When Ru5FeTi4 [P4/mmm] is calculated with r²SCAN, the titanium 3d density of states at the Fermi energy per eV per titanium atom is 0.22, the iron 3d density of states at the Fermi energy per eV per iron atom is 0.17 and the ruthenium 4d density of states at the Fermi energy per eV per ruthenium atom is 0.18.

We ran r²SCAN on Ba2AgGa3Al4 [P-4m2] and found that its barium 5d density of states at the Fermi energy per eV per barium atom is 0.41, its silver 4d density of states at the Fermi energy per eV per silver atom is 0.075, its gallium 4s density of states at the Fermi energy per eV per gallium atom is 0.017, its gallium 4p density of states at the Fermi energy per eV per gallium atom is 0.27 and its aluminum 3p density of states at the Fermi energy per eV per aluminum atom is 0.32.

When Sc2Pt2Ga3Al [Cm] is calculated with r²SCAN, the scandium 3d density of states at the Fermi energy per eV per scandium atom is 0.66, the platinum 5d density of states at the Fermi energy per eV per platinum atom is 0.16, the gallium 4s density of states at the Fermi energy per eV per gallium atom is 0.020, the gallium 4p density of states at the Fermi energy per eV per gallium atom is 0.23 and the aluminum 3p density of states at the Fermi energy per eV per aluminum atom is 0.22.

When SnRhSc2 [P4/mmm] is calculated with r²SCAN, the scandium 3d density of states at the Fermi energy per eV per scandium atom is 0.60, the rhodium 4d density of states at the Fermi energy per eV per rhodium atom is 0.36, the tin 5s density of states at the Fermi energy per eV per tin atom is 0.033 and the tin 5p density of states at the Fermi energy per eV per tin atom is 0.21.

When CeS2 [Pnma] is calculated with r²SCAN, the cerium 5d density of states at the Fermi energy per eV per cerium atom is 0.003, the cerium 4f density of states at the Fermi energy per eV per cerium atom is 0.099 and the sulfur 3p density of states at the Fermi energy per eV per sulfur atom is 0.001.

We ran r²SCAN on SnPt6Ni5 [Immm] and found that its nickel 3d density of states at the Fermi energy per eV per nickel atom is 1.31, its platinum 5d density of states at the Fermi energy per eV per platinum atom is 0.53, its tin 5s density of states at the Fermi energy per eV per tin atom is 0.096 and its tin 5p density of states at the Fermi energy per eV per tin atom is 0.21.

We ran r²SCAN on WSc2Si2 [P4/mbm] and found that its scandium 3d density of states at the Fermi energy per eV per scandium atom is 0.51, its tungsten 5d density of states at the Fermi energy per eV per tungsten atom is 1.03 and its silicon 3p density of states at the Fermi energy per eV per silicon atom is 0.11.

We ran r²SCAN on LaIrCuGe2 [I-4m2] and found that its lanthanum 5d density of states at the Fermi energy per eV per lanthanum atom is 0.75, its lanthanum 4f density of states at the Fermi energy per eV per lanthanum atom is 0.093, its iridium 5d density of states at the Fermi energy per eV per iridium atom is 0.96, its copper 3d density of states at the Fermi energy per eV per copper atom is 0.21, its germanium 4s density of states at the Fermi energy per eV per germanium atom is 0.044 and its germanium 4p density of states at the Fermi energy per eV per germanium atom is 0.38.

We ran r²SCAN on AuHf3N2 [P63/mmc] and found that its gold 5d density of states at the Fermi energy per eV per gold atom is 0.16, its hafnium 5d density of states at the Fermi energy per eV per hafnium atom is 0.81 and its nitrogen 2p density of states at the Fermi energy per eV per nitrogen atom is 0.19.

We ran r²SCAN on Pt6NiCo [P4/mmm] and found that its cobalt 3d density of states at the Fermi energy per eV per cobalt atom is 0.66, its nickel 3d density of states at the Fermi energy per eV per nickel atom is 2.16 and its platinum 5d density of states at the Fermi energy per eV per platinum atom is 0.96.

We ran r²SCAN on In2Cu4MnMg [P4/mmm] and found that its manganese 3d density of states at the Fermi energy per eV per manganese atom is 0.39, its copper 3d density of states at the Fermi energy per eV per copper atom is 0.065, its indium 5s density of states at the Fermi energy per eV per indium atom is 0.048 and its indium 5p density of states at the Fermi energy per eV per indium atom is 0.37.

When Sn2Ti6As [P-62m] is calculated with r²SCAN, the titanium 3d density of states at the Fermi energy per eV per titanium atom is 0.75, the tin 5s density of states at the Fermi energy per eV per tin atom is 0.002, the tin 5p density of states at the Fermi energy per eV per tin atom is 0.10, the arsenic 4s density of states at the Fermi energy per eV per arsenic atom is 0.003 and the arsenic 4p density of states at the Fermi energy per eV per arsenic atom is 0.033.

We ran r²SCAN on Al3ZnY2 [P6_3/mmc] and found that its yttrium 4d density of states at the Fermi energy per eV per yttrium atom is 1.27, its zinc 3d density of states at the Fermi energy per eV per zinc atom is 0.024 and its aluminum 3p density of states at the Fermi energy per eV per aluminum atom is 0.33.

We ran r²SCAN on filled skutterudite Os4PrP12 and found that its praseodymium 5d density of states at the Fermi energy per eV per praseodymium atom is 0.084, its osmium 5d density of states at the Fermi energy per eV per osmium atom is 0.33 and its phosphorus 3p density of states at the Fermi energy per eV per phosphorus atom is 0.24.

We ran r2SCAN+rVV10 on Sn2BiS4 [R-3m] and found that its bismuth 6s density of states at the Fermi energy per eV per bismuth atom is 0.060, its bismuth 6p density of states at the Fermi energy per eV per bismuth atom is 0.23, its tin 5s density of states at the Fermi energy per eV per tin atom is 0.54, its tin 5p density of states at the Fermi energy per eV per tin atom is 0.14 and its sulfur 3p density of states at the Fermi energy per eV per sulfur atom is 0.59.

When Nb3MnFe8 [R3m] is calculated with r²SCAN, the niobium 4d density of states at the Fermi energy per eV per niobium atom is 1.26, the manganese 3d density of states at the Fermi energy per eV per manganese atom is 0.17 and the iron 3d density of states at the Fermi energy per eV per iron atom is 0.49.

We ran r²SCAN on Au2Mg9Ba [I4_1/amd] and found that its barium 5d density of states at the Fermi energy per eV per barium atom is 1.21 and its gold 5d density of states at the Fermi energy per eV per gold atom is 0.045.

We ran r²SCAN on Au12Cu6Mn [R-3] and found that its manganese 3d density of states at the Fermi energy per eV per manganese atom is 0.28, its copper 3d density of states at the Fermi energy per eV per copper atom is 0.096 and its gold 5d density of states at the Fermi energy per eV per gold atom is 0.071.

We ran r²SCAN on Pt2UGe2 [P4/nmm] and found that its uranium 6d density of states at the Fermi energy per eV per uranium atom is 0.47, its uranium 5f density of states at the Fermi energy per eV per uranium atom is 0.65, its platinum 5d density of states at the Fermi energy per eV per platinum atom is 0.25, its germanium 4s density of states at the Fermi energy per eV per germanium atom is 0.043 and its germanium 4p density of states at the Fermi energy per eV per germanium atom is 0.23.

When CoVSrAs2 [I-4m2] is calculated with r²SCAN, the strontium 4d density of states at the Fermi energy per eV per strontium atom is 0.039, the vanadium 3d density of states at the Fermi energy per eV per vanadium atom is 0.98, the cobalt 3d density of states at the Fermi energy per eV per cobalt atom is 1.01, the arsenic 4s density of states at the Fermi energy per eV per arsenic atom is 0.007 and the arsenic 4p density of states at the Fermi energy per eV per arsenic atom is 0.064.

When Rh3Ba5N3 [P-62m] is calculated with r²SCAN, the barium 5d density of states at the Fermi energy per eV per barium atom is 0.53, the rhodium 4d density of states at the Fermi energy per eV per rhodium atom is 0.38 and the nitrogen 2p density of states at the Fermi energy per eV per nitrogen atom is 0.18.

We ran r²SCAN on Sn2Mg5Ge2 [Cmce] and found that its tin 5s density of states at the Fermi energy per eV per tin atom is 0.051, its tin 5p density of states at the Fermi energy per eV per tin atom is 0.40, its germanium 4s density of states at the Fermi energy per eV per germanium atom is 0.007 and its germanium 4p density of states at the Fermi energy per eV per germanium atom is 0.16.

We ran r²SCAN on YPt2Si2 [I4/mmm] and found that its yttrium 4d density of states at the Fermi energy per eV per yttrium atom is 0.66, its platinum 5d density of states at the Fermi energy per eV per platinum atom is 0.50 and its silicon 3p density of states at the Fermi energy per eV per silicon atom is 0.34.

We ran r²SCAN on ZrLa6O12 [R-3] and found that its lanthanum 5d density of states at the Fermi energy per eV per lanthanum atom is 0.033, its lanthanum 4f density of states at the Fermi energy per eV per lanthanum atom is 0.048, its zirconium 4d density of states at the Fermi energy per eV per zirconium atom is 0.008 and its oxygen 2p density of states at the Fermi energy per eV per oxygen atom is 0.55.